Computed values

* Ti6Si2CN2 (space group C2): PET-MAD-S 1.6 (machine-learned potential) GH 93.52 GPa, Young's modulus (Voigt–Reuss–Hill average) 234.1 GPa, maximum zone-centre phonon frequency ω_max of the modelled cell 556.2 cm^-1, Voigt-Reuss-Hill Poisson ratio ν_VRH 0.252, isotropic aggregate VP 7.951 km s⁻¹, isotropic aggregate VS 4.581 km s⁻¹
* Zr3C2 (space group R-3m): DFT-r2SCAN highest magnetic moment on any atom 0.10 Bohr magnetons, saturation magnetisation μ_0M_s 0.00 T, absolute DOS spin polarization at EF 0.00 %, ferromagnetic stabilization energy relative to the lowest competing magnetic order -13 meV per magnetic atom
* C18H12N2NiO4 (space group C2/m): DFT-HSE06 calculated energy band gap 3.35 eV
* KRb3In4Pb2Sn2 (space group I4mm): DFT-r2SCAN V/N 36.1 Å3/atom